According to r2SCAN+rVV10, trigonal Ti2CrTe6 (P-3m1) has a cell volume V of 241.4 Å³ and a number of formula units Z of 1.

According to PET-OMAD-S+D3(BJ) (machine-learned potential), trigonal MoSSe (P-3m1) has a cell volume V of 104.8 Å³ and a number of atoms in the cell of 6.

At the r2SCAN+D4 level, trigonal Nb3I8 (P3m1) shows a unit cell volume of 368.6 Å³ and a number of atoms in the cell of 11.

According to r2SCAN, hexagonal Ni3Co (P6_3/mmc) has a volume of the unit cell (Z = 2) of 84.73 Å³.

According to r2SCAN+rVV10, Cu2CrI6 (R3) has a cell volume V (hexagonal axes) of 866.3 Å³ and a number of formula units Z of 3.

At the SevenNet-l3i5 (machine-learned potential) level, tetragonal Ga4Sb3Bi (P-4m2) shows a unit cell volume of 244.4 Å³ and a number of atoms in the cell of 8.

According to r2SCAN, tetragonal HgGd2Se4 (I-42d) has a conventional cell volume (28 atoms) of 806.4 Å³.

According to r2SCAN, La3Rh4Al7 (C2/m) has a volume of the conventional unit cell of 536.2 Å³, a number of atoms in the cell of 28 and a volume per atom of 19.15 Å³.